DFT results

| crystal | symmetry | theory | result |
|---|---|---|---|
| CuBi2S4 | C2/m, #12 | MACE-MPA-0 (machine-learned potential) | unit cell volume 648.6 Å³; number of formula units Z 4 |
| Sb2FeGaO6 | R3, #146 | PBEsol | unit cell volume (hexagonal axes, Z = 3) 373.4 Å³ |
| Ag2SeO3 | P21/c | r2SCAN | unit cell volume 348.7 Å³; number of atoms in the cell 24; volume per atom 14.53 Å³ |
| Zr4O4Te3S | I4mm, #107 | HSE06+D3 | unit cell volume (24 atoms) 458.4 Å³; volume per atom 19.10 Å³ |
| CrB4 | Pnnm | PET-OMAD-S (machine-learned potential) | unit cell volume 72.15 Å³; number of formula units Z 2 |
| rhombohedral perovskite PrAlO3 | - | PBE | unit cell volume (hexagonal axes) 330.9 Å³; number of formula units Z 6 |
| BiSb3Se4Te2 | Pm, #6 | PBE+D3 | unit cell volume 294.2 Å³; number of formula units Z 1; volume per atom 29.42 Å³ |
| Ni2B | Cmce | r2SCAN | unit cell volume 215.0 Å³; number of formula units Z 8 |
| BeZn3SeS3 | Pmm2, #25 | HSE06 | unit cell volume 153.3 Å³; number of atoms in the cell 8; volume per atom 19.17 Å³ |
| MgAg3 | I4/mmm, #139 | PET-MAD-S 1.6 (machine-learned potential) | unit cell volume (Z = 2) 140.6 Å³ |
| ZnHg2S2Se | C2, #5 | LDA | unit cell volume 252.4 Å³; number of formula units Z 2 |
| NiAs-type NbS | - | MS2 | unit cell volume (Z = 2) 61.86 Å³; volume per atom 15.46 Å³ |
| AlInGa2O6 | Cm | r2SCAN+D3(BJ) | unit cell volume 218.6 Å³; number of formula units Z 2 |
| NaPrTe2 | Fd-3m, #227 | PBE | unit cell volume (64 atoms) 2198 Å³ |
| Cs2KLuCl6 | Fm-3m, #225 | WC | unit cell volume 1325 Å³; number of formula units Z 4; volume per atom 33.12 Å³ |
| Ge2Te3 | R-3m, #166 | rev-vdW-DF2 | unit cell volume (hexagonal axes) 411.8 Å³; number of atoms in the cell 15 |